CdZn3Te4 (P-4m2, tetragonal) by SevenNet-0 (machine-learned potential) -> unit cell volume 249.1 Å³, number of formula units Z 1
SrNiSb (P-6m2, hexagonal) by r2SCAN+rVV10 -> volume of the unit cell 74.85 Å³, number of atoms in the cell 3